Q: What does HSE06 give for ordered Hg<sub>0.5</sub>Cd<sub>0.5</sub>Te (#160)?
A: The theoretical band gap is 0.54 eV.